Computed values

Pd6TeS8 (Fm-3m) by r2SCAN+rVV10 => conventional cell volume (60 atoms) 1392 Å³
KAgHfTe3 (P21/m, #11) by DFT-r2SCAN => volume of the conventional unit cell (Z = 2) 376.4 Å³, volume per atom 31.37 Å³